Simulation summary

Compound  Symmetry  Functional  Vibrational entropy at 50 K [J/(mol K)]  Vibrational entropy at 100 K [J/(mol K)]  Vibrational entropy at 200 K [J/(mol K)]  Vibrational entropy at 298 K [J/(mol K)]  Vibrational entropy at 600 K [J/(mol K)]  Vibrational entropy at 1000 K [J/(mol K)]  expt.
C₁₀H₆CoN₆NaO₈  P1̄  r2SCAN+rVV10  38  118  269  397  720  1037  -
Zr₃AlC  Cmcm  r²SCAN  7.0  33.5  86.5  127.0  207.0  269.5  -
MnOF  C2/m  r2SCAN+U  2.4  12.3  36.6  57.6  103.2  139.8  -
SrSO₄  P2₁/c  r²SCAN  10.2  36.0  82.8  118.8  199.2  268.8  SrSO4 (celestite, Pnma): standard entropy 121.75 J/(mol K) (298.15 K)
half-Heusler TiIrSb  F4̄3m  r²SCAN  7.8  28.8  67.2  93.9  144.3  182.1  -
VNiSi  Pnma  r²SCAN  2.1  13.5  42.3  66.0  114.3  151.5  -
Sr₃Al₃N₅  P1̄  r²SCAN  15  55  138  210  372  505  -
Rb4OBr2  I4/mmm  r2SCAN+rVV10  100.8  191.8  300.3  367.5  487.2  576.1  -
C₃BiH₉  P1̄  r2SCAN+rVV10  40  84  150  199  316  428  -
InSb₂Se₃  P3̄m1  r2SCAN+rVV10  51.0  118.2  208.8  266.4  369.0  445.2  -
CaCuSeF  P4/nmm  r²SCAN  15.2  46.4  98.4  134.4  201.6  252.0  -
AgSnF₆  P1̄  r²SCAN  27.2  74.4  158.4  221.6  348.8  448.0  -
Co₈Al  I4/mmm  r²SCAN  9.0  54.0  157.5  234.0  383.4  495.9  -
H-type La₂Si₂O₇  -  r²SCAN  15  55  138  206  360  490  -
Co2Si-type Sr₂Ge  -  r²SCAN  22.8  58.5  105.3  134.1  185.7  223.8  -
LaAsP₄  P2₁/m  r²SCAN  19.2  55.8  121.2  170.4  267.6  342.6  -